* ZrCl in R-3m, no. 166: r2SCAN+rVV10 magnetic moment 0.00 μB/formula unit
* W5Co in Cmmm, no. 65: r2SCAN (remark: another spin order may be lower) total spin moment per formula unit 2.20 μB